Simulation summary

We ran r²SCAN on a neutral In vacancy (4-fold site) in ordered Sn₀.₅Ge₀.₅In₂Se₄ in R3m (periodic cell with 28 atoms) and found that its mean outward NN displacement Δr around the defect is -0.021 angstrom and its maximum displacement of a host atom from its unrelaxed position is 0.374 angstrom.
When a neutral Al vacancy (site 2 of 2) in Al₄TiGeO₁₀ in Amm2 (periodic cell with 48 atoms) is calculated with HSE, the mean outward NN displacement Δr around the defect is 0.130 angstrom and the maximum displacement of a host atom from its unrelaxed position is 0.282 angstrom.
When a neutral Y-on-Bi antisite in Y₄Bi₃ in I4̄3d (periodic cell with 28 atoms) is calculated with r²SCAN, the mean outward NN displacement Δr around the defect is 0.068 angstrom and the maximum displacement of a host atom from its unrelaxed position is 0.097 angstrom.
When a neutral Ir vacancy (4-fold site) in Y₄Ir₇Ge₆ in Im3̄m (periodic cell with 34 atoms) is calculated with r²SCAN, the mean outward NN displacement Δr around the defect is 0.001 angstrom and the maximum displacement of a host atom from its unrelaxed position is 0.047 angstrom.
When a neutral Pt vacancy (next to 1 As and 7 Pt) in Ba₂Pt₈As in Cm (periodic cell with 33 atoms) is calculated with r²SCAN, the mean outward NN displacement Δr around the defect is 0.032 angstrom and the maximum displacement of a host atom from its unrelaxed position is 0.113 angstrom.
When a neutral As vacancy (site 3 of 3) in Ga7As6Sb in Imm2 (28-atom cell) is calculated with r²SCAN, the mean outward NN displacement Δr around the defect is -0.241 angstrom and the maximum displacement of a host atom from its unrelaxed position is 1.009 angstrom.
We ran r²SCAN on a neutral O vacancy (site 2 of 4) in Ba₂Ru₃O₁₀ in P1̄ (periodic cell with 30 atoms) and found that its mean outward NN displacement Δr around the defect is 0.399 angstrom and its maximum displacement of a host atom from its unrelaxed position is 0.400 angstrom.
When a neutral In vacancy in CaAuAgIn in F4̄3m (periodic cell with 32 atoms) is calculated with r²SCAN, the mean outward NN displacement Δr around the defect is 0.098 angstrom and the maximum displacement of a host atom from its unrelaxed position is 0.106 angstrom.